{"compound": "CoRa3O4", "space_group": "R-3c", "method": "r2SCAN", "ΔEf [eV atom⁻¹]": -2.27}
{"compound": "Ir4BaSb12", "space_group": "Im-3", "method": "r2SCAN", "ΔEf [eV atom⁻¹]": -0.45}
{"compound": "FeRbSBr2", "space_group": "Pbcm", "method": "r²SCAN+rVV10", "ΔEf [eV atom⁻¹]": -1.15}
{"compound": "MnP2SnS6", "space_group": "C2", "system": "nanosheet, 1-layer", "method": "rev-vdW-DF2", "ΔEf [eV atom⁻¹]": -0.38}
{"compound": "CrBeO4", "space_group": "I-4", "system": "spin polarisation off", "method": "PBE", "ΔEf [eV atom⁻¹]": -2.06}
{"compound": "Cr2Mn3N5", "space_group": "Cmc21", "method": "r²SCAN+rVV10", "ΔEf [eV atom⁻¹]": -0.59}
{"compound": "Al3OsRe4", "space_group": "P4/mmm", "method": "r2SCAN", "ΔEf [eV atom⁻¹]": -0.34}
{"compound": "VWC", "space_group": "I-4m2", "method": "PBEsol", "ΔEf [eV atom⁻¹]": -0.23}